Computed values

formula, symmetry, functional, result
SrScHfPt2, No. 119, r2SCAN meta-GGA, volume of the conventional unit cell (10 atoms) 233.2 Å³
Hf2ZrGeO8, No. 121, r2SCAN meta-GGA, volume of the conventional unit cell 261.1 Å³; number of formula units Z 2; volume per atom 10.88 Å³
Ba2C2Cl, No. 15, SevenNet-0 (machine-learned potential), volume of the unit cell (20 atoms) 569.8 Å³
In2Al2PSbAs2, No. 6, HSE06 hybrid DFT, cell volume V 210.6 Å³; number of formula units Z 1; volume per atom 26.32 Å³